{"formula": "Rh3Zn2In2", "sg": "C2/m", "xc": "r²SCAN", "shear modulus of elasticity [GPa]": 47.9, "Young's modulus E [GPa]": 127, "Poisson's coefficient ν": 0.32, "crystal density [g/cm^3]": 9.94, "bulk modulus B [GPa]": 101, "elastic anisotropy index Aᵁ": 1.6}
{"formula": "In₈Bi", "sg": "I4/mmm", "xc": "r²SCAN", "crystal density [g/cm^3]": 7.61}
{"formula": "BaSb₂O₆", "sg": "P3̄1m", "case": "C replacing O", "xc": "r2SCAN with HSE06 band edges", "remark": "further charges may be stable", "(0/2+) charge transition level above the VBM [eV]": 3.04, "(0/2+) charge transition level below the CBM [eV]": 1.78}
{"formula": "Hf₃SiC₂", "sg": "P6₃/mmc", "xc": "r²SCAN", "mean Bader charge on hafnium atoms [e]": 1.84, "mean Bader charge on silicon atoms [e]": -1.22, "mean Bader charge on carbon atoms [e]": -2.15}